Task: estimate the r2SCAN with HSE06 band edges result for H vacancy in KNa2O(OH) (I4mm) (remark: further charges may be stable).
Answer: spectral width of the emission at T = 300 K (e⁻ capture, initial q = 0) 0.61 eV

Task: estimate the r2SCAN with HSE06 band edges result for lithium substituting for zinc in BaZn(BO$_3$)F (P-6, hexagonal) (remark: further charges may be stable).
Answer: spectral width of the emission at T = 300 K (e⁻ capture, initial q = 0) 0.82 eV

Q: What does r2SCAN+rVV10 with HSE06 band edges give for a tellurium antisite on the zinc site in magnesium zinc telluride MgZnTe$_2$ (I-42d, tetragonal)?
A: The full width at half maximum of the emission band at 300 K for hole capture at charge -1 is 0.49 eV.

Q: What does r2SCAN with HSE06 band edges give for tungsten substituting for tantalum in lithium tantalum niobium oxide Li$_8$TaNb$_7$O$_{24}$ (R3, rhombohedral) (remark: further charges may be stable)?
A: The full width at half maximum of the emission band at 300 K for hole capture at charge 0 is 0.53 eV.

Q: What does r2SCAN with HSE06 band edges give for nitrogen substituting for oxygen in SrSn(PO$_4$)$_2$ (C2/c, monoclinic) (Wyckoff site 8f, x = 0.16, y = 0.46, z = 0.4)?
A: The spectral width of the emission at T = 300 K (e⁻ capture, initial q = 0) is 0.81 eV.

Q: What does r2SCAN with HSE06 band edges give for a germanium antisite on the magnesium site in wurtzite-derived magnesium germanium nitride (remark: further charges may be stable)?
A: The full width at half maximum of the emission band at 300 K for hole capture at charge 0 is 0.63 eV.

Task: estimate the r2SCAN+rVV10 with HSE06 band edges result for fluorine substituting for selenium in cesium terbium zinc selenide CsTbZnSe$_3$ (Cmcm, orthorhombic) (Wyckoff site 8f, x = 0, y = 0.38, z = 0.56).
Answer: full width at half maximum of the emission band at 300 K for hole capture at charge -1 0.50 eV

Q: What does r2SCAN with HSE06 band edges give for lithium substituting for magnesium in normal spinel magnesium aluminum oxide (remark: further charges may be stable)?
A: The spectral width of the emission at T = 300 K (e⁻ capture, initial q = 0) is 0.84 eV.

Task: estimate the r2SCAN with HSE06 band edges result for copper substituting for zirconium in t-zirconium oxide.
Answer: spectral width of the emission at T = 300 K (e⁻ capture, initial q = -1) 0.58 eV

Q: What does r2SCAN with HSE06 band edges give for Mg vacancy in Mg3V2O8 (R-3m) (remark: further charges may be stable)?
A: The spectral width of the emission at T = 300 K (e⁻ capture, initial q = -1) is 0.61 eV.

Task: estimate the r2SCAN with HSE06 band edges result for lithium substituting for strontium in strontium calcium oxide Sr$_4$CaO$_5$ (I4/m, tetragonal) (remark: further charges may be stable).
Answer: spectral width of the emission at T = 300 K (e⁻ capture, initial q = 0) 0.57 eV

Task: estimate the r2SCAN+rVV10 with HSE06 band edges result for Se on Al's site in MgAl2Se4 (R-3m) (remark: further charges may be stable).
Answer: spectral width of the emission at T = 300 K (e⁻ capture, initial q = 0) 0.42 eV

Q: What does r2SCAN+rVV10 with HSE06 band edges give for fluorine substituting for selenium in magnesium zinc selenide MgZnSe$_2$ (R3m, rhombohedral) (Wyckoff position 3a (0, 0, 0.62)) (remark: further charges may be stable)?
A: The full width at half maximum of the emission band at 300 K for hole capture at charge -1 is 0.55 eV.

Q: What does r2SCAN+rVV10 with HSE06 band edges give for fluorine substituting for sulfur in Nb$_2$PS$_{10}$ (P2$_1$2$_1$2, orthorhombic) (Wyckoff position 4c at (0.19, 0.72, 0.07)) (remark: further charges may be stable)?
A: The spectral width of the emission at T = 300 K (e⁻ capture, initial q = +1) is 0.38 eV.

Task: estimate the r2SCAN+rVV10 with HSE06 band edges result for interstitial tellurium in potassium lanthanum telluride KLaTe$_2$ (R-3m, rhombohedral) (remark: further charges may be stable).
Answer: full width at half maximum of the emission band at 300 K for hole capture at charge -2 0.43 eV

Task: estimate the r2SCAN with HSE06 band edges result for Be on B's site in CaSn(BO3)2 (R-3).
Answer: spectral width of the emission at T = 300 K (e⁻ capture, initial q = 0) 0.75 eV

Q: What does r2SCAN with HSE06 band edges give for interstitial O in GaNbO4 (C2/m)?
A: The full width at half maximum of the emission band at 300 K for hole capture at charge -2 is 0.66 eV.

Task: estimate the r2SCAN with HSE06 band edges result for P on O's site in Sr3(BO3)P (P63/mmc) (remark: further charges may be stable).
Answer: full width at half maximum of the emission band at 300 K for hole capture at charge -1 0.44 eV

Task: estimate the HSE06 result for an oxygen vacancy defect in dicalcium aluminate (Ima2, orthorhombic) (Wyckoff position 8c at (0.01, 0.75, 0.24)) (remark: further charges may be stable).
Answer: full width at half maximum of the emission band at 300 K for hole capture at charge +1 0.79 eV

Task: estimate the r2SCAN with HSE06 band edges result for Sn on Sr's site in SrSnO3 (Imma) (remark: further charges may be stable; The perfect crystal gains by a distortion that a defect or a carrier set off in another calculation, so it is probably unstable at 0 K, and these numbers are for the undistorted form).
Answer: full width at half maximum of the emission band at 300 K for hole capture at charge 0 0.61 eV

Task: estimate the r2SCAN with HSE06 band edges result for a magnesium vacancy defect in olivine-type Mg$_2$GeSe$_4$ (Wyckoff position 4c at (0.23, 0.25, 0.5)) (remark: further charges may be stable).
Answer: spectral width of the emission at T = 300 K (e⁻ capture, initial q = -1) 0.35 eV

Task: estimate the r2SCAN+rVV10 with HSE06 band edges result for a tellurium antisite on the zinc site in Zn$_2$TeSe (Cm, monoclinic) (Wyckoff position 2a (0.24, 0, 0.75)).
Answer: spectral width of the emission at T = 300 K (e⁻ capture, initial q = +1) 0.32 eV

Task: estimate the r2SCAN+rVV10 with HSE06 band edges result for nitrogen substituting for selenium in Mg$_3$Se$_2$S (Cc, monoclinic) (Wyckoff position 4a (0.38, 0.25, 0.63)).
Answer: spectral width of the emission at T = 300 K (e⁻ capture, initial q = 0) 0.47 eV

Q: What does r2SCAN with HSE06 band edges give for a sulfur vacancy defect in magnesium zinc sulfide MgZn$_4$S$_5$ (P3m1, trigonal) (Wyckoff position 1a (0, 0, 0.13))?
A: The spectral width of the emission at T = 300 K (e⁻ capture, initial q = +1) is 0.59 eV.